Crystal, Symmetry, Functional, Density ρ [g/cc], Signed distance to the hull of all other phases (positive above) [meV per atom], Cohesive energy per atom [eV/atom], D(E_F) [per eV per atom]
CsCl-type TiCo, -, r²SCAN+rVV10, 6.71, -79, 5.36, 0.58
In5Te6, C2/m, r²SCAN+rVV10, 6.65, 26, 2.97, 0.25